Computed values

1. trigonal CuYS2 (space group P3m1, #156): r²SCAN average on-site force constant of Y 143 N/m, average on-site force constant of Cu 51 N/m, average on-site force constant of S 126 N/m
2. orthorhombic AlCuLa2S5 (space group Cmc2_1, #36): r²SCAN average on-site force constant of La 121 N/m, average on-site force constant of Cu 87 N/m, average on-site force constant of Al 143 N/m, average on-site force constant of S 117 N/m
3. double perovskite OsFeCa2O6: r2SCAN+U average on-site force constant of Ca 125 N/m, average on-site force constant of Fe 202 N/m, average on-site force constant of Os 604 N/m, average on-site force constant of O 196 N/m
4. CaIn2O4 (space group Cmcm): r²SCAN average on-site force constant of Ca 134 N/m, average on-site force constant of In 262 N/m, average on-site force constant of O 163 N/m
5. orthorhombic ordered Mg0.5Zn0.5S (space group Pna2_1, #33): r²SCAN average on-site force constant of Mg 114 N/m, average on-site force constant of Zn 108 N/m, average on-site force constant of S 140 N/m
6. Sr2YCu2AlO7 (space group Ima2): r²SCAN average on-site force constant of Sr 115 N/m, average on-site force constant of Y 175 N/m, average on-site force constant of Cu 238 N/m, average on-site force constant of Al 446 N/m, average on-site force constant of O 181 N/m
7. monoclinic Sn3P4O14 (space group P2_1/c, #14): r²SCAN average on-site force constant of Sn 244 N/m, average on-site force constant of P 993 N/m, average on-site force constant of O 352 N/m
8. orthorhombic TiO7I2 (space group Cmc2_1, #36): r2SCAN+rVV10 average on-site force constant of Ti 340 N/m, average on-site force constant of I 576 N/m, average on-site force constant of O 216 N/m
9. triclinic WCa2N3 (space group P-1, #2): r²SCAN average on-site force constant of Ca 105 N/m, average on-site force constant of W 708 N/m, average on-site force constant of N 237 N/m
10. orthorhombic diindium triselenide (space group Imm2, #44): r2SCAN+rVV10 average on-site force constant of In 140 N/m, average on-site force constant of Se 113 N/m
11. rhombohedral Al3Co3Si (space group R-3m, #166): r²SCAN average on-site force constant of Co 180 N/m, average on-site force constant of Al 165 N/m, average on-site force constant of Si 132 N/m
12. trigonal IrSnCaO6 (space group P-31c, #163): r²SCAN average on-site force constant of Ca 99 N/m, average on-site force constant of Sn 385 N/m, average on-site force constant of Ir 753 N/m, average on-site force constant of O 219 N/m
13. C5H9N2NaO6 (space group P-1): r2SCAN+rVV10 average on-site force constant of Na 59 N/m, average on-site force constant of C 797 N/m, average on-site force constant of O 473 N/m, average on-site force constant of N 741 N/m, average on-site force constant of H 256 N/m
14. rhombohedral Ta4Ag2O11 (space group R-3c, #167): r²SCAN average on-site force constant of Ag 30 N/m, average on-site force constant of Ta 459 N/m, average on-site force constant of O 231 N/m
15. Tl2SbF5 (space group Cmcm): r2SCAN+rVV10 average on-site force constant of Tl 36 N/m, average on-site force constant of Sb 314 N/m, average on-site force constant of F 77 N/m
16. monoclinic IrInF6 (space group C2/m, #12): r2SCAN+rVV10 average on-site force constant of In 315 N/m, average on-site force constant of Ir 639 N/m, average on-site force constant of F 156 N/m